Calculated properties

alpha-Co2Si, Pt-for-Co substitution (site 1 of 2), 1 of 16 replaced by HSE06 → density of states within about 0.4 eV of the Fermi energy 0.254 states/eV per atom, spin polarization around the Fermi energy -6.47 %, net spin magnetisation per cell 15.64 μ_B, maximum local spin moment 1.635 μ_B
MoZr5N5 (C2/m) by r2SCAN → density of states within about 0.4 eV of the Fermi energy 0.488 states/eV per atom
TaCr2MnO8 (Cm) by r2SCAN → density of states within about 0.4 eV of the Fermi energy 0.170 states/eV per atom, spin polarization around the Fermi energy 100 %, maximum local spin moment 2.735 μ_B
ScRu4Sn6 (I-42m) by r2SCAN+D3(BJ) → density of states within about 0.4 eV of the Fermi energy 0.560 states/eV per atom
YCu4P2 (P42/mnm) by r2SCAN+SOC → density of states within about 0.4 eV of the Fermi energy 0.263 states/eV per atom
trigonal Ir2Cu4Al9 (P-3m1) by LDA → density of states within about 0.4 eV of the Fermi energy 0.205 states/eV per atom
orthorhombic AgCu5 (Cmmm), Au-for-Cu substitution (site 2 of 3), 1 of 30 replaced by BEEF-vdW → density of states within about 0.4 eV of the Fermi energy 0.285 states/eV per atom
rhombohedral Rh2PtTi4 (R-3m) by PBEsol → density of states within about 0.4 eV of the Fermi energy 1.104 states/eV per atom, Voigt–Reuss–Hill shear modulus 42.56 GPa, modulus of elasticity (Hill average) 117.7 GPa, C11 253.8 GPa, C12 164.5 GPa, C13 120.4 GPa